{"formula": "BaNaZn₂Ge₂", "sg": "P-6m2, #187", "xc": "PBE", "unit cell volume [Å³]": 145.2, "number of formula units Z": 1}
{"formula": "ordered PtGe₀.₅Si₀.₅", "sg": "P2₁/m, #11", "xc": "PBEsol", "conventional cell volume (8 atoms) [Å³]": 124.0, "volume per atom [Å³]": 15.50}
{"formula": "Li₄MnPdO₆", "sg": "C2, #5", "xc": "r2SCAN+U", "unit cell volume (24 atoms) [Å³]": 206.6}
{"formula": "LiZn₂GaPb", "sg": "I-4m2, #119", "xc": "PBEsol", "unit-cell volume [Å³]": 209.6, "number of formula units Z": 2, "volume per atom [Å³]": 20.96}
{"formula": "SrPdZrTe₃", "sg": "P2₁/m, #11", "xc": "r2SCAN+rVV10", "unit-cell volume [Å³]": 332.6, "number of atoms in the cell": 12}
{"formula": "ZrCoBi", "sg": "F-43m", "xc": "MACE-MPA-0 (machine-learned potential)", "cell volume V [Å³]": 239.6, "number of atoms in the cell": 12}
{"formula": "In₅GaP₂Bi₄", "sg": "C2, #5", "xc": "PET-OMat-S (machine-learned potential)", "unit cell volume [Å³]": 813.5, "number of formula units Z": 2}
{"formula": "CeCrCoB₆", "sg": "Imm2, #44", "xc": "r2SCAN", "cell volume (Z = 2) [Å³]": 163.1}